Computed values

NaScIn2Cl6 in R3 by HSE06 → unit cell volume (hexagonal axes) 849.5 Å³, number of atoms in the cell 30
LaTiO in No. 129 by LAK → unit cell volume 112.1 Å³, number of formula units Z 2
SrGe2O5 in P-1 by PBE0 → unit cell volume (Z = 2) 192.2 Å³
SnPb8Si in No. 8 by PBEsol → unit cell volume 761.1 Å³, number of formula units Z 2
RuIrO4 in Cmmm by PBEsol → unit cell volume 125.0 Å³, number of formula units Z 2
Au3CuSn2 in No. 71 by r²SCAN → unit cell volume (12 atoms) 231.7 Å³, volume per atom 19.31 Å³
MgCd2Hf3N6 in No. 157 by HSE06 → unit cell volume 158.5 Å³, number of atoms in the cell 12, volume per atom 13.21 Å³
ZrCuSiAs-type LaZnAsO in No. 129 by optB88-vdW+U → unit cell volume 152.9 Å³, number of atoms in the cell 8, volume per atom 19.11 Å³
CaMgSi in No. 62 by r²SCAN → unit cell volume 273.4 Å³, number of formula units Z 4
ZnAlPO in No. 1 by r²SCAN+rVV10 → unit cell volume 1219 Å³, number of atoms in the cell 80
LuSbO3 in No. 148 by PBEsol → unit cell volume (hexagonal axes, 30 atoms) 433.6 Å³, volume per atom 14.45 Å³
CaO in No. 136 by PBEsol → unit cell volume (Z = 4) 144.8 Å³
Mg2Zn3S5 in C2 by PBEsol → unit cell volume (20 atoms) 410.2 Å³
cubic perovskite SrTiO3 by SevenNet-0 (machine-learned potential) → unit cell volume (Z = 1) 61.35 Å³, volume per atom 12.27 Å³
InGaAl2O6 in No. 8 by PBE → unit cell volume 223.6 Å³, number of formula units Z 2, volume per atom 11.18 Å³
MgLaPd2Zn in No. 119 by PET-OMat-S (machine-learned potential) → unit cell volume (Z = 2) 206.9 Å³
Zr2ReTc3 in R-3m by r²SCAN → unit cell volume (hexagonal axes) 307.8 Å³, number of atoms in the cell 18
V3C2 in No. 63 by r²SCAN → unit cell volume 194.0 Å³, number of formula units Z 4
rutile IrO2 by r²SCAN+rVV10 → unit cell volume 63.18 Å³, number of formula units Z 2
WSe2 in No. 62 by rVV10 → unit cell volume 264.4 Å³, number of formula units Z 4
YReNSeF2 in No. 166 by r²SCAN+rVV10 → unit cell volume (hexagonal axes) 2487 Å³, number of formula units Z 24
CsGeH3 in No. 160 by PET-OMAD-S (machine-learned potential) → unit cell volume (hexagonal axes) 283.5 Å³, number of formula units Z 3
V2RhC in P63/mmc by MACE-MPA-0 (machine-learned potential) → unit cell volume (Z = 2) 95.19 Å³
IrPdNi2Si2Ge2 in No. 6 by PBEsol → unit cell volume (8 atoms) 110.3 Å³, volume per atom 13.79 Å³
CeCoNi4 in Cmmm by r²SCAN → unit cell volume 162.2 Å³, number of formula units Z 2
Au7Ag2In2 in No. 71 by PBEsol → unit cell volume (22 atoms) 404.5 Å³
marcasite FeTe2 in No. 58 by LDA → unit cell volume (6 atoms) 118.3 Å³, volume per atom 19.72 Å³
Ba2SrMg2Sb4 in No. 12 by r²SCAN → unit cell volume (Z = 2) 618.1 Å³, volume per atom 34.34 Å³
CsAuS3 in C2/c by HSEsol → unit cell volume 577.2 Å³, number of atoms in the cell 20
ordered In0.5GaAl0.5NAs in No. 6 by PET-MAD-S 1.6 (machine-learned potential) → unit cell volume 139.0 Å³, number of atoms in the cell 8
Sr2BaIn in No. 99 by SevenNet-0 (machine-learned potential) → unit cell volume 184.1 Å³, number of formula units Z 1
Ru in Fm-3m by r²SCAN → unit cell volume (4 atoms) 54.42 Å³, volume per atom 13.61 Å³